Simulation summary

crystal	symmetry	method	result
NaSn2	C2/m	r2SCAN	unit-cell volume 1418 Å³; number of atoms in the cell 48
SrScSn2Si2	Amm2	PET-OMAD-S (machine-learned potential)	unit cell volume 272.0 Å³; number of atoms in the cell 12
orthorhombic Ir$_{2}$La$_{2}$O$_{7}$	No. 74	r2SCAN	unit-cell volume 572.0 Å³; number of formula units Z 4
orthorhombic ZnRhY	No. 63	BEEF-vdW	volume of the conventional unit cell (12 atoms) 232.7 Å³; volume per atom 19.39 Å³